Zn$_{2}$Sc (P6$_{3}$/mmc, #194); r2SCAN meta-GGA; V/N: 16.5 Å³/atom
HfRaS$_{3}$ (I4/mcm, #140); HSE06 hybrid DFT; calculated bandgap: 1.83 eV
WTe$_{2}$ (R3m, #160), nanosheet, 2-layer stack; rVV10; mean nearest-neighbor separation: 2.767 angstrom; z$_{max}$ − z$_{min}$ of the atomic positions: 10.82 angstrom; mean interlayer distance: 7.163 angstrom
face-centered cubic Rh; DFT (PBEsol); bulk modulus: 297 GPa [experiment: bulk modulus 275 GPa (fcc)]
Al$_{3}$As$_{2}$Sb (Imm2, #44); DFT (PBEsol) (remark: doubtful); ε$_{s}$: 12.4
solid solution of 2 mol% GaN in AlN, Mg-doped at a level of 10^16.7 cm⁻³, grown under hydrogen (10^0 bar, 1275 °C, anion share 1) and thermally annealed at 1275 °C; VASP (PBEsol with hybrid band edges) (remark: hydrogen from H2 or its compound with the anion, whichever gives it the lower chemical potential); acceptor ionization energy: 1.20 eV
HgMgS$_{2}$ (P$\bar{4}$m2, #115); DFT (PBEsol); lowest zone-center optical phonon frequency (negative if imaginary): 52.91 cm-1
Cu$_{3}$RbBr$_{4}$ (R32, #155); r2SCAN+rVV10; formation enthalpy: -0.75 eV atom⁻¹
Nb$_{2}$MoO$_{12}$Se$_{2}$ (C2, #5); HSE06+D3; formation enthalpy: -1.72 eV atom⁻¹
Zr$_{4}$CN$_{3}$ (R$\bar{3}$m, #166); SevenNet-0 (machine-learned potential); formation enthalpy: -1.52 eV atom⁻¹
In$_{3}$AlP$_{4}$ (P$\bar{4}$3m, #215); DFT (PBEsol); average lattice thermal conductivity at 300 K: 34.46 W m⁻¹ K⁻¹; average κ$_{L}$ at 300 K (isotopically pure): 34.69 W m⁻¹ K⁻¹
AcCmTl$_{2}$Po$_{4}$ (I$\bar{4}$m2, #119); r2SCAN meta-GGA; crystallographic density D$_{x}$: 8.96 g/cm^3; cohesive energy: 3.51 eV atom⁻¹
PdMg$_{2}$B$_{2}$ (R$\bar{3}$m, #166); r2SCAN meta-GGA; V/N: 12.3 Å³/atom
SnSi$_{7}$Ge$_{8}$ (Pm, #6), point defect $\mathrm{Si_{Ge}}^{0}$ (site 7 of 8), pure-element reservoirs, 32-atom supercell; DFT (PBE) (remark: doubtful: it includes the strain energy of another functional's geometry); formation enthalpy: -0.07 eV
Cr2S3 (R-3c); r2SCAN meta-GGA; crystallographic density D$_{x}$: 3.89 g/cm^3; cohesive energy: 4.20 eV atom⁻¹ [experiment: Cr2S3 (phase not stated): cohesive energy 4.05 eV per atom (heats of formation); Cr2S3 (rhombohedral, R-3): density 3.92 g/cm³ (theoretical density)]
Hf$_{2}$SiAs$_{3}$ (P$\bar{4}$m2, #115); r2SCAN meta-GGA; crystallographic density D$_{x}$: 9.33 g/cm^3; energy relative to competing phases: 11 meV atom⁻¹; cohesive energy: 5.13 eV atom⁻¹; DOS(E$_{F}$): 0.27 per eV per atom